Computed values

MoMnIrNi (Pmmm); PBEsol (remark: doubtful); unit cell volume 50.72 Å³; number of atoms in the cell 4
LaNiO3 (Pm-3m); PBEsol; cell volume 54.03 Å³; number of atoms in the cell 5
hexagonal K3Bi (P63/mmc); PET-OMAD-S (machine-learned potential); unit cell volume 352.4 Å³; number of formula units Z 2; volume per atom 44.04 Å³
Fe3Rh12Pt (P4/mmm); r2SCAN; cell volume 218.2 Å³; number of formula units Z 1; volume per atom 13.64 Å³
MgYZr2C (P4/mmm); PET-OMAD-S (machine-learned potential); unit-cell volume 101.4 Å³; number of formula units Z 1
AuHfTiO5 (P21/c); r²SCAN+U; unit-cell volume (Z = 8) 804.5 Å³
La4Mg3Ag (P4/mmm); r2SCAN; volume of the conventional unit cell (8 atoms) 243.8 Å³
Hg3S2Te (P3m1); PBE; unit cell volume 180.2 Å³; number of formula units Z 1
TiCo4Ge6 (I-42m); PBEsol; cell volume (Z = 2) 313.4 Å³
SnZnTe2 (R-3m); PET-OMat-S (machine-learned potential); unit cell volume (hexagonal axes, Z = 3) 336.5 Å³
CsRbHfCl2I4 (Cm); r2SCAN; unit cell volume (18 atoms) 719.9 Å³
Zr3Mo (Immm); rMS-RPBEl; unit cell volume 168.0 Å³; number of formula units Z 2
K6NpO6 (R-3); r2SCAN; cell volume V (hexagonal axes, Z = 3) 731.6 Å³
ReMo3S8 (P-6m2); GFN1-xTB (tight binding) (remark: doubtful: it relaxed to a cell whose proportions differ from the given one's by over 8%); volume of the conventional unit cell 213.0 Å³; number of formula units Z 1; volume per atom 17.75 Å³
LaAu2ZnAl (I-4m2); MS-B86bl; cell volume V 208.6 Å³; number of atoms in the cell 10
CdBiS2I (C2/m); LDA; unit cell volume (20 atoms) 514.9 Å³
La3Mg4Tb (P4/mmm); HSEsol; volume of the conventional unit cell (Z = 1) 239.0 Å³
HfNbO4 (Pc); PBEsol; unit cell volume 127.6 Å³; number of atoms in the cell 12
Zn2GaSe3Br (P1); LDA; volume of the conventional unit cell 651.6 Å³; number of atoms in the cell 28
Zr3CN2 (P-3m1); PET-OMAD-S (machine-learned potential); unit-cell volume 72.64 Å³; number of atoms in the cell 6
Cs2PbTa2O7 (Imm2); r2SCAN; cell volume 395.5 Å³; number of atoms in the cell 24
Ca2Bi2S7 (Imma); PBEsol; volume of the conventional unit cell 1076 Å³; number of atoms in the cell 44
schafarzikite-type ZnSb2O4; r2SCAN; conventional cell volume 435.7 Å³; number of formula units Z 4
Sr2Pd4Ga3 (Cmce); r2SCAN; cell volume V (Z = 4) 692.6 Å³; volume per atom 19.24 Å³
SrLa2Te2F4 (I4/mmm); r²SCAN+D3(BJ); cell volume V 377.3 Å³; number of formula units Z 2
MgRhNiIn (F-43m); PET-OMat-S (machine-learned potential); conventional cell volume (16 atoms) 247.4 Å³
hexagonal TiB2; r2SCAN; unit-cell volume 25.62 Å³; number of atoms in the cell 3
ordered Cs0.75K0.25F (Pm-3m); r2SCAN; unit cell volume (8 atoms) 204.5 Å³; volume per atom 25.56 Å³
pyrochlore Y2Ge2O7 (Fd-3m); PBEsol; unit cell volume 972.4 Å³; number of formula units Z 8
Ca2SCl2 (P-3m1); r²SCAN+rVV10; cell volume V (Z = 1) 127.2 Å³
2H-CuAlO2; optB88-vdW; cell volume V 81.91 Å³; number of atoms in the cell 8
TbNpPo4 (Imm2); r²SCAN+rVV10; cell volume V 402.6 Å³; number of formula units Z 2; volume per atom 33.55 Å³